## Ni$_{3}$PtSi$_{4}$ (space group Pm)
DFT-r2SCAN results
E$_{hull}$: 8 meV atom⁻¹
atomisation energy per atom: 5.31 eV per atom
D(E$_{F}$): 0.26 per eV per atom
band value of the electronic specific heat coefficient: 4.96 mJ/(mol K²)
crystal density: 7.89 g/cm³
energy of formation including the spin-orbit interaction: -0.520 eV per atom

## ZrRuAs (space group Pnma)
DFT-r2SCAN results
E$_{hull}$: 0.0 meV atom⁻¹
atomisation energy per atom: 5.90 eV per atom
D(E$_{F}$): 0.62 per eV per atom
band value of the electronic specific heat coefficient: 4.41 mJ/(mol K²)
crystal density: 8.98 g/cm³

## rutile vanadium(IV) oxide (VO2)
PBEsol+DMFT results
Sommerfeld coefficient γ: 21.960 mJ/(mol K²)

## Hf$_{4}$NiSi (space group I422)
a learned potential, harmonic, on a structure that the potential relaxed and DFT didn't results
MLIP ratio of the top to the bottom of the first phonon gap (1 if gapless): 1.15
E$_{ZP}$ (ML potential): 27.5 meV atom⁻¹
vibrational entropy at 298 K by a learned potential: 225.6 J/(mol K)

## La$_{6}$Mg$_{5}$Bi (space group Cmmm)
DFT-r2SCAN results
E$_{hull}$: 51 meV atom⁻¹
atomisation energy per atom: 3.15 eV per atom
D(E$_{F}$): 0.77 per eV per atom
band value of the electronic specific heat coefficient: 21.8 mJ/(mol K²)
crystal density: 5.09 g/cm³
energy of formation including the spin-orbit interaction: -0.275 eV per atom

## CuNb4S8 (space group P63/mmc)
DFT-r2SCAN results
E$_{hull}$: 12 meV atom⁻¹
atomisation energy per atom: 5.26 eV per atom
D(E$_{F}$): 0.54 per eV per atom
band value of the electronic specific heat coefficient: 16.6 mJ/(mol K²)
crystal density: 4.84 g/cm³

## Ta$_{7}$Mo (space group C2/m)
DFT-r2SCAN results
E$_{hull}$: 16 meV atom⁻¹
atomisation energy per atom: 7.72 eV per atom
D(E$_{F}$): 1.01 per eV per atom
band value of the electronic specific heat coefficient: 19.12 mJ/(mol K²)
crystal density: 15.97 g/cm³
energy of formation including the spin-orbit interaction: -0.054 eV per atom

## La$_{5}$SbTe$_{4}$ (space group R$\bar{3}$m), element: Te
r2SCAN+rVV10, harmonic, at constant volume results
r²SCAN-calculated harmonic lattice heat capacity C$_{v}$ at 298 K: 244 J/(mol K)